## Zr<sub>8</sub>Fe<sub>3</sub>Cu in C222
DFT (r2SCAN) results
spontaneous magnetization: 0.22 T
spin polarization at the Fermi level: -29 %

## Li<sub>4</sub>Ca<sub>2</sub>MgSi<sub>2</sub>N<sub>6</sub> in C2/m, (1 1 -1) surface, outermost layer Li, subsurface LiCaN
DFT (r2SCAN) results
out-of-plane displacement of outer lithium atoms (positive away from the slab centre): -0.21 Å

## CoNi<sub>6</sub>Rh<sub>2</sub> in C2/m
DFT (r2SCAN) results
elastic shear modulus: 100 GPa
Young's modulus: 262 GPa
Poisson's ratio (μ): 0.30
mass density: 9.97 g/cc
bulk modulus (K): 223 GPa
Ranganathan–Ostoja-Starzewski anisotropy index: 1.2

## Ni<sub>2</sub>TiSi in Cmcm
DFT (r2SCAN) results
V/N: 12.3 Å³ per atom

## Na<sub>2</sub>PbS<sub>2</sub> in P-3m1
WC results
V/N: 24.4 Å³ per atom

## ScAsO<sub>4</sub> (scandium arsenate) in Cmmm
DFT (r2SCAN) results
mass density: 4.82 g/cc
ΔE vs. competing phases: 154 meV atom⁻¹
atomization energy per atom: 5.36 eV per atom

## La<sub>2</sub>AgGa<sub>7</sub> in P4mm
DFT (r2SCAN) results
d<sub>NN</sub>(Ga–Ga): 2.47 Å
Ag–Ga nearest-neighbor distance: 2.52 Å
La–Ga nearest-neighbor distance: 3.34 Å

## Fe<sub>7</sub>Sn in I4/mmm, lattice fixed to that of Fe<sub>7</sub>Ge
PBEsol+DMFT results
maximum long-time d-shell magnetic moment in the paramagnetic phase: 1.577 Bohr magnetons
largest unscreened (instantaneous) d-shell local moment: 2.289 Bohr magnetons
m*/m<sub>band</sub>: 3.600

## ScInMnSe3 in Cmcm, (110) surface, 11.1 Å film
hybrid DFT (HSE06) results
remark: not the ground state; doubtful
surface electron affinity: 4.13 eV

## Ta<sub>5</sub>Si<sub>3</sub> on a Ge(111) substrate
r²SCAN with HSE06 band edges results
electron injection barrier: 0.639 eV
hole injection barrier: 0.0132 eV

## CrNiP in P-62m
DFT (r2SCAN) results
mass density: 6.566 g/cc
mean NN distance: 2.308 Å
lattice constant a: 5.953 Å
c: 3.502 Å
mean Cr-site bond distance (CN = 11): 2.617 Å

## Nb<sub>5</sub>Si<sub>3</sub> on a Si(001) substrate, with Mg segregated at the interface
r²SCAN with HSE06 band edges results
remark: this method failed its lab check
electron injection barrier: 0.33 eV
hole injection barrier: 0.79 eV

## ZrNiIn in P-62m
DFT (r2SCAN) results
elastic shear modulus: 70.6 GPa
Young's modulus: 181 GPa
Poisson's ratio (μ): 0.28
mass density: 8.30 g/cc
bulk modulus (K): 136 GPa
Ranganathan–Ostoja-Starzewski anisotropy index: 0.46

## ScCo<sub>4</sub>Sn in F-43m
DFT (r2SCAN) results
Sc spin moment magnitude (with SOC): 0.31 Bohr magnetons
Co spin moment magnitude (with SOC): 1.93 Bohr magnetons
spin contribution to the total magnetic moment with SOC: 6.96 μB per formula unit

## SrIn<sub>2</sub>I<sub>4</sub> in C2/m, (1 1 0) surface, 13.3 Å thin film
hybrid DFT (HSE06) results
surface electron affinity: 2.49 eV

## Ba<sub>3</sub>CuAu<sub>3</sub> in Imm2
DFT (r2SCAN) results
unscreened intraband plasma energy: 3.17 eV
minimum unscreened ħω_p over polarizations: 2.84 eV
lowest plasmon energy: 7.25 eV
plasmonic figure of merit −ε′/ε″ at 633 nm: 0.28
absorptance averaged over the solar spectrum in the opaque limit: 48 %
daylight transmittance of a 10 nm film: 41 %

## PaBC in Cmcm, dilute Cu solute
DFT (r2SCAN) results
dilute heat of solution of Cu: 1.32 eV
solution energy of Cu at the solubility limit: 1.32 eV
relaxation volume of the Cu solute: 8.2 Å^3
heat of solution at saturation minus that from the element: 0.00 eV

## Li<sub>3</sub>Mg<sub>2</sub>UO<sub>6</sub> in C2/m
hybrid DFT (HSE06) results
largest sphere-integrated U moment magnitude: 0.87 Bohr magnetons

## L21 MnFe<sub>2</sub>Ga in Fm-3m
WC results
remark: not the ground state
near-Fermi-level density of states (DOS, window half-width ≈ 0.2 eV): 1.629 states/eV per atom
average Fermi velocity: 1.455 10⁵ m/s
spin polarization near the Fermi level: 1.34 %

## Rh(111)/LiF(110) (rock salt type)
r²SCAN+rVV10 results
remark: this method failed a lab check: a work of adhesion's change between two substrates
ideal work of separation: 0.710 J/m2
adhesion work (no more than twice the surface energy of the metal): 0.714 J/m2
contact angle: 137 deg

## HgThF<sub>6</sub> in Fm-3m
DFT (r2SCAN) results
electron band mass: 1.20 m₀

## SrCuIn<sub>2</sub>Ge in I4mm, lattice fixed to that of SrAuIn<sub>2</sub>Ge
DFT (r2SCAN) results
near-Fermi-level density of states (DOS, window half-width ≈ 0.2 eV): 0.219 states/eV per atom
ħω_p (directional average): 4.182 eV
ab-plane unscreened plasma frequency: 4.820 eV
unscreened plasma frequency along c: 2.452 eV
ρ × λ (directional average): 26.29 10⁻¹⁶ Ω m²
resistivity–mean free path product in the basal plane: 20.12 10⁻¹⁶ Ω m²

## NaAlAsH in P6<sub>3</sub>mc, +2% uniaxial deformation along [11-20], cell otherwise fixed
DD-PBE0 results
calculated bandgap energy: 2.83 eV

## La<sub>4</sub>Rh<sub>6</sub>O<sub>19</sub> in I23
DFT (r2SCAN) results
spontaneous magnetization: 0.26 T
spin polarization at the Fermi level: -85 %

## VFe<sub>14</sub>Co in Cmmm
DFT (r2SCAN) results
density of states at the Fermi level: 0.55 per eV per atom

## Mg<sub>4</sub>HfPt<sub>15</sub> in P4/mmm
DFT (r2SCAN) results
EFG asymmetry parameter η at the Hf site: 0.00

## Co<sub>4</sub>Rh in I4/m
DFT (r2SCAN) results
CIE 1976 lightness: 83
CIELAB a* (+ red, − green): 0.00
b* value: 1
C* value in CIELAB color space: 1

## Ca<sub>2</sub>GaSnN in P2<sub>1</sub>/m, (1 1 -2) surface
DFT (r2SCAN) results
surface energy σ: 0.61 J/m2

## Ca<sub>5</sub>Si<sub>3</sub> on a Si(001) substrate, with P segregated at the interface
r²SCAN with HSE06 band edges results
remark: this method failed its lab check
electron injection barrier: 0.90 eV
hole injection barrier: 0.22 eV

## Cs<sub>2</sub>PtI<sub>4</sub>Br<sub>2</sub> in I4/mmm
r²SCAN+rVV10 results
electron density-of-states effective mass: 0.72 m₀
CB effective density of states at 300 K: 1.5e+19 per cm³
energy separation to the next conduction band: 1.01 eV
m<sub>h</sub>: 0.81 m₀
m<sub>dh</sub>*: 1.7 m₀
effective density of states for holes at T = 300 K: 5.7e+19 per cm³

## Au<sub>2</sub>AgZn in P4/mmm
SevenNet-l3i5 (machine-learned potential) results
bulk elastic modulus: 122 GPa

## Y<sub>2</sub>CrC<sub>2</sub> in C2/m
DFT (r2SCAN) results
bulk elastic modulus: 110 GPa